Task: estimate the r²SCAN with HSE06 band edges result for the Al(Ge) defect in orthorhombic barium digermanide (direct coordinates 0.42 0.25 0.59, Wyckoff symbol 4c).
Answer: transition level above valence band (0/-1) 0.22 eV and transition level below conduction band (0/-1) 0.78 eV

Task: estimate the hybrid DFT (HSE06) result for the O(N)–Si(B) pair in boron nitride [F-43m, #216].
Answer: transition level above valence band (+2/0) 3.94 eV and transition level below conduction band (+2/0) 1.86 eV

Q: What does r²SCAN with HSE06 band edges give for C on As's site in AgGa3As2Se2 [P-4m2]?
A: The transition level above valence band (0/-1) is 0.05 eV and the transition level below conduction band (0/-1) is 0.89 eV.

Q: What does hybrid DFT (HSE06) give for the Ti(Ta) defect in magnesium tantalate [P42/mnm, #136] (remark: further charges may be stable)?
A: The transition level above valence band (0/-1) is 0.53 eV, the transition level below conduction band (0/-1) is 3.88 eV, the transition level above valence band (-1/-2) is 3.85 eV and the transition level below conduction band (-1/-2) is 0.55 eV.

Q: What does r²SCAN+rVV10 with HSE06 band edges give for Sc vacancy in Sc2GeTe4 [C2/m] (remark: further charges may be stable)?
A: The transition level above valence band (0/-1) is 0.00 eV, the transition level below conduction band (0/-1) is 0.80 eV, the transition level above valence band (-1/-2) is 0.02 eV, the transition level below conduction band (-1/-2) is 0.78 eV, the transition level above valence band (-2/-3) is 0.04 eV and the transition level below conduction band (-2/-3) is 0.76 eV.

Task: estimate the hybrid DFT (HSE06) result for the v(O) defect in cubic indium oxide.
Answer: transition level above valence band (+2/+1) 2.52 eV and transition level below conduction band (+2/+1) 0.08 eV

Task: estimate the hybrid DFT (HSE06) result for Hg vacancy in HgBeTe2 [I-42d] (remark: further charges may be stable).
Answer: transition level above valence band (0/-2) 0.26 eV and transition level below conduction band (0/-2) 1.65 eV

Task: estimate the r²SCAN with HSE06 band edges result for the O(i) defect in sodium metaphosphate [P-1, #2].
Answer: transition level above valence band (+1/0) 1.39 eV, transition level below conduction band (+1/0) 5.81 eV, transition level above valence band (0/-1) 2.89 eV, transition level below conduction band (0/-1) 4.31 eV, transition level above valence band (-1/-2) 3.30 eV and transition level below conduction band (-1/-2) 3.90 eV

Task: estimate the DD-RSH-CAM result for S vacancy in CdZn4Se4S [Imm2] (remark: further charges may be stable).
Answer: transition level above valence band (+2/0) 1.31 eV and transition level below conduction band (+2/0) 1.59 eV

Q: What does r²SCAN with HSE06 band edges give for the v(Sr) defect in strontium stannate [Imma, #74] (remark: The perfect crystal gains by a distortion that a defect or a carrier set off in another calculation, so it is probably unstable at 0 K, and these numbers are for the undistorted form)?
A: The transition level above valence band (-1/-2) is 1.22 eV and the transition level below conduction band (-1/-2) is 2.25 eV.

Task: estimate the r²SCAN+rVV10 with HSE06 band edges result for the Pr(i) defect in praseodymium oxybromide [P4/nmm, #129] (remark: 4f levels left out).
Answer: transition level above valence band (+3/+2) 2.75 eV, transition level below conduction band (+3/+2) 2.78 eV, transition level above valence band (+2/+1) 3.37 eV, transition level below conduction band (+2/+1) 2.15 eV, transition level above valence band (+1/0) 3.94 eV and transition level below conduction band (+1/0) 1.59 eV

Q: What does hybrid DFT (HSE06) give for the S(F) defect in lanthanum fluoride selenide [P63/mmc, #194]?
A: The transition level above valence band (+3/+2) is 0.16 eV, the transition level below conduction band (+3/+2) is 2.46 eV, the transition level above valence band (+2/+1) is 0.27 eV, the transition level below conduction band (+2/+1) is 2.36 eV, the transition level above valence band (+1/-1) is 1.43 eV and the transition level below conduction band (+1/-1) is 1.19 eV.

Q: What does DD-RSH-CAM give for the v(O) defect in ordered Mg0.75Zn0.25O [Cm, #8] (2a site at (0.3, 0, 0.3)) (remark: further charges may be stable)?
A: The transition level above valence band (+2/+1) is 3.69 eV, the transition level below conduction band (+2/+1) is 2.71 eV, the transition level above valence band (+1/0) is 4.00 eV and the transition level below conduction band (+1/0) is 2.40 eV.

Q: What does hybrid DFT (HSE06) give for Cl on O's site in La2TiO5 [Pnma] (site 4c at 0.26 0.25 0.38)?
A: The transition level above valence band (+1/0) is 4.00 eV, the transition level below conduction band (+1/0) is 1.13 eV and the transition level above valence band (0/-1) is 4.58 eV.

Task: estimate the hybrid DFT (HSE06) result for the Sb(i) defect in ordered In0.2Al0.8Sb [Imm2, #44] (remark: further charges may be stable).
Answer: transition level above valence band (+1/-1) 0.79 eV and transition level below conduction band (+1/-1) 0.81 eV

Task: estimate the DFT (r2SCAN) result for the Ca(Al) defect in aluminum nitride.
Answer: transition level above valence band (+1/0) 0.04 eV and transition level above valence band (0/-1) 0.59 eV

Task: estimate the r²SCAN with HSE06 band edges result for a substitutional vanadium impurity at the La site in La4O7S3Si2 [I41/amd, #141] (16h site at (0, 0.01, 0.34)) (remark: further charges may be stable).
Answer: transition level above valence band (-1/-3) 3.62 eV and transition level below conduction band (-1/-3) 0.12 eV

Q: What does r²SCAN with HSE06 band edges give for the K(Cs) defect in cesium hydroxide [Pnma, #62]?
A: The transition level above valence band (0/-1) is 5.25 eV and the transition level below conduction band (0/-1) is 0.17 eV.

Task: estimate the r²SCAN+rVV10 with HSE06 band edges result for interstitial H in GaTeCl [Pnnm].
Answer: transition level above valence band (+1/-1) 1.71 eV and transition level below conduction band (+1/-1) 1.31 eV

Q: What does r²SCAN+rVV10 with HSE06 band edges give for the Cl(S) defect in Hf2S6Ti [C2/m, #12] (atomic position 4i: 0.37, 0, 0.98) (remark: further charges may be stable)?
A: The transition level above valence band (+1/0) is 1.04 eV and the transition level below conduction band (+1/0) is 0.27 eV.

Task: estimate the DFT (r2SCAN) result for the Ge(Al)–Zr(Al) pair in sapphire (alumina).
Answer: transition level above valence band (+2/0) 3.86 eV, transition level above valence band (0/-1) 5.86 eV and transition level above valence band (-1/-2) 6.23 eV

Task: estimate the DFT (r2SCAN) result for the B(Ge)–F(i) pair in zinc-blende Si0.5Ge0.5 (atomically ordered alloy) (remark: B_Ge–F_i(0) can rearrange into a lower defect; B_Ge–F_i can rearrange into a lower defect).
Answer: transition level above valence band (0/-2) 0.61 eV

Q: What does hybrid DFT (HSE06) give for the As(i) defect in Al5As3S3 [Pmm2, #25] (remark: further charges may be stable)?
A: The transition level above valence band (+2/+1) is 0.18 eV, the transition level below conduction band (+2/+1) is 2.13 eV, the transition level above valence band (+1/-1) is 1.42 eV and the transition level below conduction band (+1/-1) is 0.88 eV.

Task: estimate the hybrid DFT (HSE06) result for interstitial H in ZrS2 [R-3m].
Answer: transition level above valence band (+1/0) 1.62 eV and transition level below conduction band (+1/0) 0.02 eV

Q: What does r²SCAN with HSE06 band edges give for the Si(Sb) defect in AsO5Sb [P212121, #19]?
A: The transition level above valence band (+1/0) is 0.96 eV, the transition level below conduction band (+1/0) is 3.01 eV, the transition level above valence band (0/-1) is 1.79 eV and the transition level below conduction band (0/-1) is 2.17 eV.

Q: What does r²SCAN with HSE06 band edges give for the v(O) defect in zircon-type hafnium silicate (remark: further charges may be stable)?
A: The transition level above valence band (+2/+1) is 2.82 eV, the transition level below conduction band (+2/+1) is 4.42 eV, the transition level above valence band (+1/0) is 3.07 eV and the transition level below conduction band (+1/0) is 4.18 eV.

Q: What does hybrid DFT (HSE06) give for N on Te's site in MgCd4Te5 [I-4m2] (site 4f at 0 0.5 0.05)?
A: The transition level above valence band (+1/0) is 0.03 eV, the transition level below conduction band (+1/0) is 1.83 eV, the transition level above valence band (0/-1) is 0.07 eV and the transition level below conduction band (0/-1) is 1.79 eV.

Task: estimate the hybrid DFT (HSE06) result for the H(i) defect in Al2GaSb3 [Cc, #9].
Answer: transition level above valence band (+1/-1) 0.61 eV and transition level below conduction band (+1/-1) 0.98 eV

Task: estimate the hybrid DFT (HSE06) result for Al vacancy in ZnAl2S4 [Fd-3m] (remark: further charges may be stable).
Answer: transition level above valence band (-1/-3) 1.78 eV and transition level below conduction band (-1/-3) 1.65 eV

Task: estimate the r²SCAN with HSE06 band edges result for the H(i) defect in As4BeSn2Zn [I-4, #82].
Answer: transition level above valence band (+1/-1) 0.77 eV and transition level below conduction band (+1/-1) 0.38 eV

Task: estimate the r²SCAN+rVV10 with HSE06 band edges result for the Sb(Ge) defect in beta-germanium disulfide (at (0.34, 0.5, 0.7) on a 4e lattice site).
Answer: transition level above valence band (+1/0) 1.59 eV, transition level below conduction band (+1/0) 1.88 eV, transition level above valence band (0/-1) 2.04 eV and transition level below conduction band (0/-1) 1.43 eV

Task: estimate the hybrid DFT (HSE06) result for the v(Ag) defect in AgLa3S7Si [P63, #173].
Answer: transition level above valence band (+1/0) 0.45 eV, transition level below conduction band (+1/0) 2.35 eV, transition level above valence band (0/-1) 0.73 eV and transition level below conduction band (0/-1) 2.07 eV